Calculated properties

r²SCAN+rVV10 with HSE06 band edges gives S vacancy in ZnIn2Se2S2 [P1] (site 1a at 0.62 0.09 0.75) a trap level E_t − E_v (0/2+) of 0.55 eV and a trap depth E_c − E_t (0/2+) of 1.64 eV.
r²SCAN with HSE06 band edges gives interstitial Li in cotunnite-type CaH2 [Pnma] a trap level E_t − E_v (0/+) of 3.97 eV and a trap depth E_c − E_t (0/+) of 0.08 eV.
r²SCAN with HSE06 band edges gives Mg on the Y site in monoclinic yttrium aluminum oxide Y4Al2O9 [P2_1/c] (site 4e at 0.34 0.13 0.94) (remark: further charges may be stable) a trap level E_t − E_v (-/0) of 1.52 eV and a trap depth E_c − E_t (-/0) of 4.51 eV.
HSE06 hybrid DFT predicts that Sr vacancy in Sr(OH)2 [Pnma] has a trap level E_t − E_v (2+/3+) of 0.63 eV, a trap depth E_c − E_t (2+/3+) of 5.29 eV, a trap level E_t − E_v (+/2+) of 0.70 eV, a trap depth E_c − E_t (+/2+) of 5.22 eV, a trap level E_t − E_v (0/+) of 2.16 eV and a trap depth E_c − E_t (0/+) of 3.76 eV.
PBE0 predicts that a complex of H at an interstitial site and H at an interstitial site in wurtzite BeO has a trap level E_t − E_v (0/2+) of 4.37 eV and a trap level E_t − E_v (2-/0) of 7.30 eV.
r²SCAN with HSE06 band edges predicts that O on P's site in Ca3Ge2P4 [P21/c] (site 4e at 0.0 0.56 0.75) has a trap level E_t − E_v (-/+) of 0.82 eV and a trap depth E_c − E_t (-/+) of 0.56 eV.
HSE06 hybrid DFT predicts that F on the O site in orthorhombic Zr2WO4(PO4)2 (site 8d at 0.03 0.17 0.42) (remark: further charges may be stable) has a trap level E_t − E_v (-/+) of 4.49 eV and a trap depth E_c − E_t (-/+) of 0.78 eV.
r²SCAN with HSE06 band edges predicts that Ce on the Zn site in monoclinic Zn3TeS2 [Cc] (site 4a at 0.04 0.24 0.5) (remark: further charges may be stable) has a trap level E_t − E_v (0/+) of 2.44 eV and a trap depth E_c − E_t (0/+) of 0.14 eV.
r²SCAN with HSE06 band edges gives the K vacancy in monoclinic K5Y2Si4O13F [P2_1/m] (site 2e at 0.3 0.25 0.49) (remark: further charges may be stable) a trap level E_t − E_v (-/0) of 1.40 eV and a trap depth E_c − E_t (-/0) of 4.78 eV.
HSE06 hybrid DFT predicts that the Zn vacancy in orthorhombic cadmium zinc sulfide CdZnS2 [Pmc2_1] has a trap level E_t − E_v (0/2+) of 0.75 eV, a trap depth E_c − E_t (0/2+) of 1.87 eV, a trap level E_t − E_v (2-/0) of 1.03 eV and a trap depth E_c − E_t (2-/0) of 1.59 eV.
r²SCAN with HSE06 band edges predicts that F on the O site in monoclinic InSbO4 [P2_1/c] (site 4e at 0.17 0.17 0.37) has a trap level E_t − E_v (0/+) of 2.71 eV and a trap depth E_c − E_t (0/+) of 0.02 eV.
HSE06 hybrid DFT gives N on the S site in perovskite BaZrS3 (site 4c at 0.5 0.25 0.56) a trap level E_t − E_v (+/3+) of 0.70 eV, a trap depth E_c − E_t (+/3+) of 1.11 eV, a trap level E_t − E_v (-/+) of 1.05 eV and a trap depth E_c − E_t (-/+) of 0.76 eV.
HSE06 hybrid DFT predicts that the Zn vacancy in tetragonal cadmium zinc selenide CdZnSe2 [P-4m2] (remark: further charges may be stable) has a trap level E_t − E_v (0/2+) of 0.37 eV, a trap depth E_c − E_t (0/2+) of 1.47 eV, a trap level E_t − E_v (2-/0) of 0.72 eV and a trap depth E_c − E_t (2-/0) of 1.12 eV.
r2SCAN meta-GGA predicts that a complex of a Ga-on-As antisite and N on the As site in cubic GaAs has a trap level E_t − E_v (0/+) of -0.01 eV, a trap level E_t − E_v (-/0) of 0.29 eV and a trap level E_t − E_v (2-/-) of 0.61 eV.
r²SCAN+rVV10 with HSE06 band edges gives Se vacancy in Mg4CdSe5 [P3m1] (site 1a at 0 0 0.72) a trap level E_t − E_v (0/2+) of 1.11 eV, a trap depth E_c − E_t (0/2+) of 1.51 eV, a trap level E_t − E_v (-/0) of 2.41 eV, a trap depth E_c − E_t (-/0) of 0.20 eV, a trap level E_t − E_v (2-/-) of 2.61 eV and a trap depth E_c − E_t (2-/-) of 0.01 eV.
r2SCAN meta-GGA predicts that a complex of O on the C site and the C vacancy in zinc-blende SiC has a trap level E_t − E_v (3+/4+) of -0.12 eV, a trap level E_t − E_v (2+/3+) of 0.06 eV, a trap level E_t − E_v (+/2+) of 0.95 eV and a trap level E_t − E_v (0/+) of 1.42 eV.
r²SCAN with HSE06 band edges gives S on the O site in orthorhombic-I ZrO2 (site 8c at 0.13 0.71 0.37) (remark: further charges may be stable) a trap level E_t − E_v (2+/4+) of 1.62 eV, a trap depth E_c − E_t (2+/4+) of 3.76 eV, a trap level E_t − E_v (0/2+) of 1.90 eV and a trap depth E_c − E_t (0/2+) of 3.48 eV.
r2SCAN meta-GGA gives Li at an interstitial site in amorphous Al42.86N14.29O42.86 (mean over sites) (remark: the same calculation in HSE06 failed its lab check in oxides; a learned potential made the glass) a trap level E_t − E_v (0/+) of 3.82 eV.
r²SCAN with HSE06 band edges gives a F-on-O antisite in orthorhombic SrVO2(SeO3)F [Pbca] (site 8c at 0.05 0.02 0.37) a trap level E_t − E_v (0/+) of 2.10 eV and a trap depth E_c − E_t (0/+) of 2.38 eV.
HSE06 hybrid DFT predicts that Mg on the La site in amorphous Hf18.18La18.18O63.64 (mean over sites) (remark: this method failed its lab check; a learned potential made the glass) has a trap level E_t − E_v (-/0) of 0.92 eV and a trap depth E_c − E_t (-/0) of 4.41 eV.
r²SCAN+rVV10 with HSE06 band edges predicts that As vacancy in Sr3AlAs3 [Cmce] (site 16g at 0.16 0.2 0.62) (remark: further charges may be stable) has a trap level E_t − E_v (2+/3+) of 0.03 eV, a trap depth E_c − E_t (2+/3+) of 1.55 eV, a trap level E_t − E_v (+/2+) of 0.50 eV and a trap depth E_c − E_t (+/2+) of 1.09 eV.
r²SCAN with HSE06 band edges predicts that F on O's site in zircon-type ScVO4 [I41/amd] (remark: further charges may be stable) has a trap level E_t − E_v (0/+) of 3.02 eV and a trap depth E_c − E_t (0/+) of 1.14 eV.
HSE06 hybrid DFT predicts that Ta on the Th site in β-ThCl4 has a trap level E_t − E_v (0/+) of 2.54 eV, a trap depth E_c − E_t (0/+) of 2.78 eV, a trap level E_t − E_v (-/0) of 3.61 eV and a trap depth E_c − E_t (-/0) of 1.70 eV.
DD-RSH-CAM gives O on the I site in SiS2-type BeI2 (remark: further charges may be stable) a trap level E_t − E_v (-/0) of 1.83 eV and a trap depth E_c − E_t (-/0) of 4.06 eV.